Simulation summary

Within r²SCAN, GaHf<sub>3</sub>Ir<sub>6</sub>Zn<sub>2</sub> (No. 71) is found to have a DOS near E<sub>F</sub> (about ±0.4 eV) of 0.264 states/eV per atom.
Within r²SCAN, CuFeSe<sub>2</sub>Tl (No. 119) is found to have an E above hull of 45 meV/atom, a cohesive energy (E<sub>coh</sub>) of 3.49 eV/atom, a calculated density of 7.20 g cm⁻³ and a formation energy E<sub>f</sub> calculated with spin–orbit coupling (SOC) of -0.317 eV/atom.
Mo at the Nb position in Nb<sub>2</sub>O<sub>15</sub>P<sub>4</sub> (No. 4) (position 2a, x/a = 0.22, y/b = 0.98, z/c = 0.9) was studied in r2SCAN with HSE06 band edges (remark: Its formation energy is below zero at every Fermi level, so either the crystal takes up this defect in bulk, or a competing phase that would limit it isn't listed), where its trap level E<sub>t</sub> − E<sub>v</sub> (+1/0) equals 2.79 eV, its trap depth E<sub>c</sub> − E<sub>t</sub> (+1/0) equals 2.55 eV and its trap level E<sub>t</sub> − E<sub>v</sub> (0/-1) equals 5.18 eV.
Al<sub>6</sub>Fe<sub>6</sub>Zr (No. 71) was studied in r²SCAN, where its Zr 4d orbital occupancy per atom equals 3.2, its band center ε_4d − E<sub>F</sub> of occupied Zr states equals -2.34 eV, its Fe 3d orbital occupancy per atom equals 6.8, its band center ε_3d − E<sub>F</sub> of occupied Fe states equals -2.46 eV, its Al 3p orbital occupancy per atom equals 2.4 and its band center ε_3p − E<sub>F</sub> of occupied Al states equals -3.57 eV.